When D8₈ Mn5Si3 is calculated with DFT-r2SCAN, the unit cell volume is 202.4 Å³ and the number of atoms in the cell is 16.

We ran DFT-PBE on La5Sb3 in P63/mcm and found that its volume of the unit cell (16 atoms) is 528.2 Å³.

We ran DFT-r2SCAN on Ti4N in Cmmm and found that its cell volume V (Z = 2) is 145.8 Å³ and its volume per atom is 14.58 Å³.

When Ca2Co2O5 in P4/mmm is calculated with DFT-HSE06 (remark: not the ground state; doubtful), the cell volume V is 102.6 Å³ and the number of atoms in the cell is 9.

When HfVTe4 in P2/m is calculated with rev-vdW-DF2, the cell volume (6 atoms) is 164.2 Å³.

When KGaGeSe4 in I-4 is calculated with DFT-r2SCAN, the cell volume is 418.3 Å³ and the number of atoms in the cell is 14.

We ran DFT-HSE06 on Be3H4Cl2 in P1 and found that its unit-cell volume (Z = 1) is 126.4 Å³.

When Lu2Te4O11 in C2/c is calculated with DFT-r2SCAN, the unit cell volume (68 atoms) is 960.8 Å³ and the volume per atom is 14.13 Å³.

We ran DFT (LDA) on TaWMo in Fmm2 and found that its unit cell volume (12 atoms) is 190.1 Å³.

When Bi4O7 in P-1 is calculated with DFT-PBEsol, the cell volume V is 338.0 Å³ and the number of formula units Z is 2.

When Ra2AuP in Fm-3m is calculated with DFT-r2SCAN, the cell volume V (Z = 4) is 530.4 Å³.

We ran DFT-HSE06 on HgAlTeI in P3m1 and found that its unit-cell volume is 159.7 Å³, its number of formula units Z is 1 and its volume per atom is 39.93 Å³.

When LiMg8Mn2ScV3O15 in Cm is calculated with DFT-HSE06, the unit-cell volume is 582.0 Å³ and the number of atoms in the cell is 60.

When Ta2Al3 in Cmcm is calculated with DFT-PBEsol, the unit cell volume (Z = 4) is 323.2 Å³.

We ran GFN1-xTB (tight binding) on ScB4N5 in I-4m2 and found that its volume of the unit cell (Z = 2) is 136.0 Å³.

We ran DFT-r2SCAN on Ti2IrN in R-3m and found that its unit-cell volume (hexagonal axes) is 148.0 Å³ and its number of atoms in the cell is 12.

When Rb7O2BrCl2 in Imm2 is calculated with r²SCAN+rVV10, the unit cell volume is 811.7 Å³ and the number of atoms in the cell is 24.

When CsAs2F7 in C2/m is calculated with DFT-r2SCAN, the cell volume V is 756.4 Å³ and the number of atoms in the cell is 40.

When NaLiZnO2 in P3m1 is calculated with AM05, the cell volume V (5 atoms) is 54.66 Å³.

We ran DFT-PBEsol on TiTaNbCo9 in P4mm and found that its unit cell volume is 135.9 Å³ and its number of formula units Z is 1.

When monoclinic ZrO2 is calculated with DFT-PBEsol, the conventional cell volume is 139.8 Å³ and the number of atoms in the cell is 12.

We ran BLYP on Si2SnGe in P-4m2 and found that its unit cell volume is 106.8 Å³ and its number of formula units Z is 1.

We ran SevenNet-0 (machine-learned potential) on AlTaS4 in Cmmm and found that its cell volume is 238.8 Å³, its number of atoms in the cell is 12 and its volume per atom is 19.90 Å³.

We ran DFT-PBEsol on IrF4 in Fdd2 and found that its unit cell volume (40 atoms) is 521.6 Å³ and its volume per atom is 13.04 Å³.